First-principles data

At the DFT-LDA level, GaAl3AsBi3 [P3m1] shows a density of states within about 0.2 eV of the Fermi level of 0.063 states/eV per atom, a shear modulus (Hill average) of 26.78 GPa, a Young's modulus (Hill average) of 68.34 GPa, an elastic constant C11 of 88.18 GPa, an elastic constant C12 of 36.37 GPa and an elastic constant C13 of 24.53 GPa.
According to GGA-PBEsol, WVGeSi₃ [Cm] has a density of states within about 0.2 eV of the Fermi level of 0.333 states/eV per atom, a shear modulus (Hill average) of 160.7 GPa, a Young's modulus (Hill average) of 379.0 GPa, a Drude plasma energy (mean over directions) of 3.687 eV, a resistivity times mean free path, ρλ (mean over directions) of 17.02 10⁻¹⁶ Ω m² and a Poisson's ratio (Hill average) of 0.179.
At the revTPSS level, TiIn3 [I4/mmm] shows a density of states within about 0.2 eV of the Fermi level of 0.503 states/eV per atom and a mean Fermi velocity of 4.454 10⁵ m/s.
According to HSE, CoCuAl [P3m1] has a density of states within about 0.2 eV of the Fermi level of 0.280 states/eV per atom, a spin polarisation near the Fermi level of -18.80 % and a largest spin moment on one atom of 2.053 μB.